First-principles data

We ran MS-PBEl on hexagonal Al$_5$CuRh$_4$ in P$\bar{6}$m2 and found that its ΔH$_f$ is -0.7 eV per atom.
We ran HSE06 on tetragonal La$_2$AsSe in P4/mmm and found that its ΔH$_f$ is -2.1 eV per atom.
When rhombohedral CuIr in R$\bar{3}$m is calculated with BEEF-vdW, the ΔH$_f$ is 0.1 eV per atom.
We ran PBEsol on monoclinic Sn$_4$Hg$_4$S$_2$Te$_5$Se in P2/m and found that its ΔH$_f$ is -0.2 eV per atom.
When orthorhombic Sc$_3$Sb$_2$Te in Immm is calculated with r2SCAN+rVV10, the ΔH$_f$ is -1.2 eV per atom.
We ran BLYP on La2Au in Immm and found that its ΔH$_f$ is -0.4 eV per atom.
We ran r2SCAN+U on tetragonal MnCa$_2$O$_4$ in I4/mmm and found that its ΔH$_f$ is -2.8 eV per atom.
When orthorhombic Ca$_2$BaO$_3$ in Immm is calculated with LDA, the ΔH$_f$ is -3.1 eV per atom.
When Mn2Co2IrPtGa2 in P-4m2 is calculated with r²SCAN, the ΔH$_f$ is -0.5 eV per atom.
We ran r2SCAN+rVV10 on triclinic C$_{10}$H$_8$N$_2$O$_6$V$_2$Zn in P$\bar{1}$ and found that its ΔH$_f$ is -0.7 eV per atom.
We ran HSE06, corrected for spin-orbit coupling on cubic Au$_3$Ba$_4$Ge$_{20}$ in Pm$\bar{3}$n and found that its ΔH$_f$ is -0.3 eV per atom.
We ran r²SCAN on tetragonal AgBa$_4$ in I4/m and found that its ΔH$_f$ is -0.1 eV per atom.
When orthorhombic MnCr$_2$Si in Immm is calculated with r²SCAN, the ΔH$_f$ is -0.1 eV per atom.
When orthorhombic Zn$_2$HgS$_2$Se in Imm2 is calculated with r²SCAN, the ΔH$_f$ is -0.7 eV per atom.
When rhombohedral Sb$_4$TeSe$_2$ in R$\bar{3}$m is calculated with r2SCAN+D4, the ΔH$_f$ is -0.1 eV per atom.
We ran r²SCAN on NaNd2IrO6 in P21/c and found that its ΔH$_f$ is -2.5 eV per atom.